{"formula": "Ba3Pd4Zn2", "sg": "C2/m, monoclinic", "xc": "DFT (r2SCAN)", "plasma frequency ωp [eV]": 3.08, "root mean square (RMS) electron velocity on the Fermi surface [×10⁵ m/s]": 4.60, "figure of merit ρ0λ [×10⁻¹⁶ Ω m²]": 25.2, "minimum unscreened plasma frequency [eV]": 1.96, "max. plasma freq. [eV]": 3.79, "product of resistivity and electron mean free path along the most favourable axis [×10⁻¹⁶ Ω m²]": 17.6}
{"formula": "Li2Sc2PdPtAl2", "sg": "P-4m2", "xc": "DFT (r2SCAN)", "plasma frequency ωp [eV]": 3.72, "root mean square (RMS) electron velocity on the Fermi surface [×10⁵ m/s]": 3.37, "figure of merit ρ0λ [×10⁻¹⁶ Ω m²]": 12.6, "minimum unscreened plasma frequency [eV]": 3.61, "max. plasma freq. [eV]": 3.78, "product of resistivity and electron mean free path along the most favourable axis [×10⁻¹⁶ Ω m²]": 12.3}
{"formula": "SrHf4Te8", "sg": "C2/m, monoclinic", "xc": "r²SCAN+rVV10", "plasma frequency ωp [eV]": 2.68, "root mean square (RMS) electron velocity on the Fermi surface [×10⁵ m/s]": 5.00, "figure of merit ρ0λ [×10⁻¹⁶ Ω m²]": 35.1, "minimum unscreened plasma frequency [eV]": 0.43, "max. plasma freq. [eV]": 3.31, "product of resistivity and electron mean free path along the most favourable axis [×10⁻¹⁶ Ω m²]": 23.5}
{"formula": "Ni12IrCu3", "sg": "P4/mmm, tetragonal", "xc": "DFT (r2SCAN)", "plasma frequency ωp [eV]": 4.37, "root mean square (RMS) electron velocity on the Fermi surface [×10⁵ m/s]": 3.16, "figure of merit ρ0λ [×10⁻¹⁶ Ω m²]": 10.8, "minimum unscreened plasma frequency [eV]": 3.83, "max. plasma freq. [eV]": 4.61, "product of resistivity and electron mean free path along the most favourable axis [×10⁻¹⁶ Ω m²]": 9.19}
{"formula": "Ti2RuPd", "sg": "P4/mmm, tetragonal", "xc": "DFT (r2SCAN)", "plasma frequency ωp [eV]": 4.92, "root mean square (RMS) electron velocity on the Fermi surface [×10⁵ m/s]": 3.79, "figure of merit ρ0λ [×10⁻¹⁶ Ω m²]": 8.24, "minimum unscreened plasma frequency [eV]": 4.74, "max. plasma freq. [eV]": 5.25, "product of resistivity and electron mean free path along the most favourable axis [×10⁻¹⁶ Ω m²]": 7.33}
{"formula": "Ti2RuS4", "sg": "C2/m, monoclinic", "xc": "DFT (r2SCAN)", "plasma frequency ωp [eV]": 2.78, "root mean square (RMS) electron velocity on the Fermi surface [×10⁵ m/s]": 2.99, "figure of merit ρ0λ [×10⁻¹⁶ Ω m²]": 20.7, "minimum unscreened plasma frequency [eV]": 2.26, "max. plasma freq. [eV]": 3.04, "product of resistivity and electron mean free path along the most favourable axis [×10⁻¹⁶ Ω m²]": 18.0}
{"formula": "Co3Ni13", "sg": "Amm2", "xc": "DFT (r2SCAN)", "plasma frequency ωp [eV]": 5.92, "root mean square (RMS) electron velocity on the Fermi surface [×10⁵ m/s]": 3.30, "figure of merit ρ0λ [×10⁻¹⁶ Ω m²]": 7.73, "minimum unscreened plasma frequency [eV]": 5.79, "max. plasma freq. [eV]": 6.16, "product of resistivity and electron mean free path along the most favourable axis [×10⁻¹⁶ Ω m²]": 6.71}
{"formula": "Hf2FeRu", "sg": "P4/mmm, tetragonal", "xc": "DFT (r2SCAN)", "plasma frequency ωp [eV]": 3.53, "root mean square (RMS) electron velocity on the Fermi surface [×10⁵ m/s]": 5.31, "figure of merit ρ0λ [×10⁻¹⁶ Ω m²]": 22.6, "minimum unscreened plasma frequency [eV]": 3.27, "max. plasma freq. [eV]": 4.01, "product of resistivity and electron mean free path along the most favourable axis [×10⁻¹⁶ Ω m²]": 18.2}
{"formula": "La2Ru3Si", "sg": "R-3m, rhombohedral", "xc": "DFT (r2SCAN)", "plasma frequency ωp [eV]": 3.39, "root mean square (RMS) electron velocity on the Fermi surface [×10⁵ m/s]": 3.51, "figure of merit ρ0λ [×10⁻¹⁶ Ω m²]": 17.5, "minimum unscreened plasma frequency [eV]": 3.36, "max. plasma freq. [eV]": 3.47, "product of resistivity and electron mean free path along the most favourable axis [×10⁻¹⁶ Ω m²]": 17.5}
{"formula": "Cu4Au3Al", "sg": "Immm, orthorhombic", "xc": "DFT (r2SCAN)", "plasma frequency ωp [eV]": 6.43, "root mean square (RMS) electron velocity on the Fermi surface [×10⁵ m/s]": 9.78, "figure of merit ρ0λ [×10⁻¹⁶ Ω m²]": 12.1, "minimum unscreened plasma frequency [eV]": 5.53, "max. plasma freq. [eV]": 7.06, "product of resistivity and electron mean free path along the most favourable axis [×10⁻¹⁶ Ω m²]": 10.3}
{"formula": "ordered Zr3In0.75Ga0.25", "sg": "P4/mmm, tetragonal", "xc": "DFT (r2SCAN)", "plasma frequency ωp [eV]": 3.41, "root mean square (RMS) electron velocity on the Fermi surface [×10⁵ m/s]": 3.80, "figure of merit ρ0λ [×10⁻¹⁶ Ω m²]": 16.5, "minimum unscreened plasma frequency [eV]": 3.27, "max. plasma freq. [eV]": 3.48, "product of resistivity and electron mean free path along the most favourable axis [×10⁻¹⁶ Ω m²]": 15.7}
{"formula": "Y4RhPt3", "sg": "Pmm2, orthorhombic", "xc": "DFT (r2SCAN)", "plasma frequency ωp [eV]": 4.03, "root mean square (RMS) electron velocity on the Fermi surface [×10⁵ m/s]": 4.31, "figure of merit ρ0λ [×10⁻¹⁶ Ω m²]": 14.3, "minimum unscreened plasma frequency [eV]": 2.83, "max. plasma freq. [eV]": 4.69, "product of resistivity and electron mean free path along the most favourable axis [×10⁻¹⁶ Ω m²]": 11.3}
{"formula": "Ti2NiC", "sg": "Cmcm", "xc": "DFT (r2SCAN)", "plasma frequency ωp [eV]": 4.17, "root mean square (RMS) electron velocity on the Fermi surface [×10⁵ m/s]": 4.39, "figure of merit ρ0λ [×10⁻¹⁶ Ω m²]": 13.4, "minimum unscreened plasma frequency [eV]": 1.74, "max. plasma freq. [eV]": 5.20, "product of resistivity and electron mean free path along the most favourable axis [×10⁻¹⁶ Ω m²]": 8.66}
{"formula": "Ba2Ir3InSn4", "sg": "P-4m2, tetragonal", "xc": "DFT (r2SCAN)", "plasma frequency ωp [eV]": 3.67, "root mean square (RMS) electron velocity on the Fermi surface [×10⁵ m/s]": 4.31, "figure of merit ρ0λ [×10⁻¹⁶ Ω m²]": 16.9, "minimum unscreened plasma frequency [eV]": 2.15, "max. plasma freq. [eV]": 4.23, "product of resistivity and electron mean free path along the most favourable axis [×10⁻¹⁶ Ω m²]": 13.1}
{"formula": "Sc3CoPt2", "sg": "Cmmm, orthorhombic", "xc": "DFT (r2SCAN)", "plasma frequency ωp [eV]": 5.27, "root mean square (RMS) electron velocity on the Fermi surface [×10⁵ m/s]": 6.62, "figure of merit ρ0λ [×10⁻¹⁶ Ω m²]": 12.2, "minimum unscreened plasma frequency [eV]": 4.94, "max. plasma freq. [eV]": 5.51, "product of resistivity and electron mean free path along the most favourable axis [×10⁻¹⁶ Ω m²]": 11.3}
{"formula": "rhenium(V) bromide", "sg": "P-1, triclinic", "xc": "r²SCAN+rVV10", "plasma frequency ωp [eV]": 0.94, "root mean square (RMS) electron velocity on the Fermi surface [×10⁵ m/s]": 1.38, "figure of merit ρ0λ [×10⁻¹⁶ Ω m²]": 83.7, "minimum unscreened plasma frequency [eV]": 0.78, "max. plasma freq. [eV]": 1.08, "product of resistivity and electron mean free path along the most favourable axis [×10⁻¹⁶ Ω m²]": 68.3}